cubic Sr3LaP3 (#198) was studied in r²SCAN+rVV10, where its cell volume (28 atoms) equals 773.6 Å³.
orthorhombic CsCdGaF6 (#62) was studied in HSE06 hybrid DFT, where its cell volume (Z = 4) equals 602.3 Å³.